DFT results

At the r2SCAN+D4 level, Hg2SeBr2 in I-4m2 shows a cell volume of 320.2 Å³, a number of atoms in the cell of 10 and a volume per atom of 32.02 Å³. According to CHGNet 0.3.0 (machine-learned potential), Ba2MoO4 in I4/mmm has a cell volume of 234.6 Å³ and a number of atoms in the cell of 14. According to DFT (r2SCAN), Zr2Pt2Sn in P42/mnm has a cell volume (20 atoms) of 387.6 Å³. At the DFT-PBEsol level, rhombohedral potassium niobate in R3m shows a cell volume (hexagonal axes, Z = 3) of 192.7 Å³. At the rigid-ion Morse (force field) level, ZrGe2SiO8 in C2 shows a cell volume of 466.5 Å³ and a number of formula units Z of 2. At the DFT-PBEsol level, Sn5S2SeTe2 in C2/m shows a cell volume of 536.2 Å³ and a number of formula units Z of 2. According to DFT (r2SCAN), Y2Au2Bi in P4/mbm has a cell volume of 244.8 Å³ and a number of atoms in the cell of 10. At the DFT (r2SCAN) level, SrCaAlVO6 in F-43m shows a cell volume (Z = 4) of 425.6 Å³. According to DFT-PBEsol, SrIrCoSi2 in I-4m2 has a cell volume of 167.3 Å³ and a number of atoms in the cell of 10. At the DFT (LDA) level, MgScNi4 in F-43m shows a cell volume of 298.6 Å³ and a number of formula units Z of 4. At the hybrid DFT (HSE06) level, WMo2Ni in I4/mmm shows a cell volume (8 atoms) of 115.2 Å³. According to DFT (r2SCAN), K4BaSi3O9 in Ama2 has a cell volume (68 atoms) of 1083 Å³.